At the DFT (r2SCAN) level, hexagonal Ga2Mg [P63/mmc, #194] shows a formation energy of -0.15 eV per atom. In the lab, Ga2Mg (phase not stated) shows a formation enthalpy of -0.09575 eV/atom (derived from measured fusion and liquid mixing enthalpies, fusion and mixing calorimetry).
According to DFT (LDA), hexagonal C3In5N [P63mc, #186] (remark: doubtful: it includes the strain energy of another functional's geometry) has a formation energy of 0.80 eV per atom.
At the DFT (r2SCAN) level, cubic CoSiV6 [Pm-3, #200] shows a formation energy of -0.30 eV per atom.
According to r²SCAN+rVV10, hexagonal LaSi2 [P6/mmm, #191] has a formation energy of -0.69 eV per atom. In the lab, LaSi2 (I41/amd) shows a formation enthalpy of -44.4 kcal/mol (298 K).
According to r²SCANh, orthorhombic B2Bi2O7Zn [Pba2, #32] has a formation energy of -1.94 eV per atom.
At the DFT (r2SCAN) level, Ba6SnNb4O18 [R-3m] shows a formation energy of -3.09 eV per atom.
According to r²SCAN+rVV10, BaGaBi2 [P4/mmm] has a formation energy of -0.46 eV per atom.
According to DFT-PBEsol, trigonal Hg3S7SeZn5 [P3m1, #156] has a formation energy of -0.53 eV per atom.